Simulation summary

formula  space group  method  result
BaSrGe  Pnma  DFT-r2SCAN  isochoric heat capacity C<sub>V</sub> at T = 50 K 44.1 J/(mol K); isochoric heat capacity C<sub>V</sub> at T = 100 K 64.2 J/(mol K); isochoric heat capacity C<sub>V</sub> at T = 200 K 72.0 J/(mol K); isochoric heat capacity C<sub>V</sub> at T = 298 K 73.5 J/(mol K); isochoric heat capacity C<sub>V</sub> at T = 600 K 74.4 J/(mol K); isochoric heat capacity C<sub>V</sub> at T = 1000 K 74.7 J/(mol K)
Y<sub>4</sub>GeBi<sub>2</sub>Se  P2/m  r²SCAN+rVV10  E above hull 43 meV/atom; crystal binding energy relative to isolated atoms 5.01 eV/atom; electronic density of states at the Fermi level N(E<sub>F</sub>) 0.14 per eV per atom; γ<sub>bare</sub> 2.72 mJ/(mol K²); ρ 6.91 g/cm3; formation energy with SOC -1.352 eV/atom